{"compound": "Ca2 Sb2 Sr1", "space_group": "No. 164", "method": "r2SCAN+rVV10", "electrons per atom (filled shells, Sb 5s)": 1.8, "band centre from the valence band top (filled shells, Sb 5s) [eV]": -8.01, "electrons per atom (filled shells, Sb 5p)": 5.0, "band centre from the valence band top (filled shells, Sb 5p) [eV]": -1.10}
{"compound": "rhombohedral NaInSe2 (10-14)/cubic GaSb (110) interface", "method": "r2SCAN+rVV10", "work of separation [J/m²]": 0.470, "shortest distance across [Å]": 2.48, "interface dipole [eV]": -0.944}
{"compound": "Ba1 S3", "space_group": "No. 18", "system": "p-type carriers", "method": "r2SCAN + spin-orbit coupling", "remark": "The undoped crystal's own electrons and holes change the coefficient by 10 μV/K or more up to 10¹⁸ per cm³ at 900 K, and the second set's often at heavier doping and lower temperature too. Those values hang on the gap, and on giving electrons and holes the same relaxation time. r2SCAN usually makes a gap too narrow. HSE06 gives these bands a gap of 1.98 eV", "Seebeck coefficient at 300 K (doping 1e+18 per cm³) [μV/K]": 666, "Seebeck coefficient at 300 K (doping 1e+19 per cm³) [μV/K]": 468, "Seebeck coefficient at 300 K (doping 1e+20 per cm³) [μV/K]": 272, "Seebeck coefficient at 300 K (doping 1e+21 per cm³) [μV/K]": 102}
{"compound": "Mg1 Pt2 Ti2", "space_group": "No. 127", "method": "r²SCAN", "energy of formation [eV/atom]": -0.8}
{"compound": "Cu2HgSiTe2Se2", "space_group": "C2", "method": "r2SCAN+rVV10", "elastic constant (C46) [GPa]": 0.0}
{"compound": "Co6 Rh1 Ru1", "space_group": "No. 25", "system": "(001)-plane biaxial strain: -2%", "method": "GGA-PBEsol", "net moment [μB/atom]": 1.1}
{"compound": "Eu1 Hf1 Na1 Nb1 O6", "space_group": "No. 216", "method": "r²SCAN", "site moments (Eu) [μB]": 6.80, "site moments (Nb) [μB]": 0.04}
{"compound": "Au1 Br1 K4 O1", "space_group": "No. 63", "method": "r2SCAN+rVV10", "electrons per atom (filled shells, Br 4p)": 5.7, "band centre from the valence band top (filled shells, Br 4p) [eV]": -3.85}
{"compound": "Ga1 Se2", "space_group": "No. 1", "system": "O-for-Se substitution, 1a site at (0.84, 0.42, 0.97)", "method": "r2SCAN+rVV10 with HSE06 band edges", "zero phonon line (hole capture at charge -1) [eV]": 1.23, "relaxation energy (hole capture at charge -1) [eV]": 0.38, "mean phonon energy (hole capture at charge -1) [meV]": 23, "lower bound on the Huang Rhys factor (hole capture at charge -1)": 16.7, "classical barrier to nonradiative capture (hole capture at charge -1) [eV]": 0.47, "emission peak if radiative (hole capture at charge -1) [eV]": 0.85}
{"compound": "Cl1 Dy1 O4 W1", "space_group": "No. 12", "method": "r²SCAN", "electron Frohlich coupling": 3.82, "electron polaron binding [meV]": 182, "electron polaron mass [m_e]": 3.3, "mean longitudinal polar phonon [meV]": 45}
{"compound": "CrTiO4", "space_group": "C2/m", "method": "r2SCAN+U", "energy above hull [meV/atom]": 85, "density [g/cm³]": 3.95}
{"compound": "ZrPb", "space_group": "Cmcm", "method": "LDA", "lowest optical phonon at the zone centre (negative if imaginary) [cm⁻¹]": 38.06}
{"compound": "Cd1 S2 Sn1", "space_group": "No. 123", "method": "SCAN", "density of states within about 0.2 eV of the Fermi level [states/eV per atom]": 0.149}
{"compound": "AgSiTeO6", "space_group": "C2/c", "method": "r²SCAN", "bulk modulus [GPa]": 127}
{"compound": "SrAl2O(BO3)2", "space_group": "R32", "method": "PBE0", "net moment [μB/atom]": 0.0}
{"compound": "RbFe2Se3", "space_group": "Cmcm", "method": "r2SCAN+rVV10", "distance to the next valence band of its spin [eV]": 0.00}